First-principles data

formula & space group & functional & result \\
\hline
C$_{14}$H$_{12}$Br$_2$N$_2$Pb & #15 & r2SCAN+rVV10 & mean Bader charge (N) -1.33 e; mean Bader charge (H) 0.07 e; mean Bader charge (Pb) 1.25 e; mean Bader charge (C) 0.14 e; mean Bader charge (Br) -0.68 e \\
Pd$_3$GaO$_6$ & #65 & r²SCAN & mean Bader charge (Pd) 1.24 e; mean Bader charge (Ga) 1.92 e; mean Bader charge (O) -0.94 e \\
Ag12Sb4S13 & I-43m & r²SCAN & mean Bader charge (Ag) 0.43 e; mean Bader charge (Sb) 1.16 e; mean Bader charge (S) -0.76 e \\
WMo$_4$Cr & #123 & r²SCAN & mean Bader charge (W) -0.08 e; mean Bader charge (Mo) -0.03 e; mean Bader charge (Cr) 0.21 e \\
LaRhAl11 & C2/m & r²SCAN & mean Bader charge (La) 1.28 e; mean Bader charge (Rh) -3.78 e; mean Bader charge (Al) 0.23 e \\
Pd$_2$Pt$_4$Bi & #12 & r²SCAN & mean Bader charge (Pd) -0.07 e; mean Bader charge (Pt) -0.18 e; mean Bader charge (Bi) 0.85 e \\
CsTl$_2$MnBr$_5$ & #140 & r2SCAN+U+rVV10 & mean Bader charge (Cs) 0.84 e; mean Bader charge (Tl) 0.70 e; mean Bader charge (Mn) 1.29 e; mean Bader charge (Br) -0.71 e \\
CsNdO$_2$ & #194 & r²SCAN & mean Bader charge (Cs) 0.78 e; mean Bader charge (Nd) 2.12 e; mean Bader charge (O) -1.45 e \\
HfZrAs & #189 & r²SCAN & mean Bader charge (Hf) 0.87 e; mean Bader charge (Zr) 1.03 e; mean Bader charge (As) -1.90 e \\
ordered Rb$_{0.5}$K$_{0.5}$InCl$_4$ & #82 & r2SCAN+rVV10 & mean Bader charge (Rb) 0.87 e; mean Bader charge (K) 0.88 e; mean Bader charge (In) 1.71 e; mean Bader charge (Cl) -0.65 e \\
Rb2AsF6 & Fm-3m & r²SCAN & mean Bader charge (Rb) 0.92 e; mean Bader charge (As) 2.51 e; mean Bader charge (F) -0.73 e \\
C$_{15}$H$_{12}$ClNO$_2$ & #5 & r2SCAN+rVV10 & mean Bader charge (C) 0.19 e; mean Bader charge (H) 0.10 e; mean Bader charge (O) -1.22 e; mean Bader charge (N) -1.35 e; mean Bader charge (Cl) -0.26 e \\